First-principles data

Mg2Y3Sc [P4/mmm] / MACE-MPA-0 (machine-learned potential) / volume of the conventional unit cell 168.5 Å³ / number of atoms in the cell 6
monoclinic BeAl3SiAs5 [P2, no. 3] / DFT-HSE06 / volume of the conventional unit cell 1706 Å³ / number of formula units Z 8